First-principles data

Formula  Symmetry  Functional  Result
PtSe2Br2  C2/m, monoclinic  r2SCAN+rVV10  shortest Se–Se distance 2.40 Å; first-neighbor distance r(Pt–Br) 2.48 Å
Ca3AgAu2  Cmmm, orthorhombic  DFT (r2SCAN)  first-neighbor distance r(Ca–Au) 3.08 Å; first-neighbor distance r(Ca–Ag) 3.14 Å
SrFeGa3  Pm-3m, cubic  DFT (r2SCAN)  first-neighbor distance r(Fe–Ga) 2.33 Å; first-neighbor distance r(Sr–Ga) 3.29 Å
Zr5Ga  P-62m  DFT (r2SCAN)  shortest Zr–Zr distance 2.99 Å; first-neighbor distance r(Zr–Ga) 3.06 Å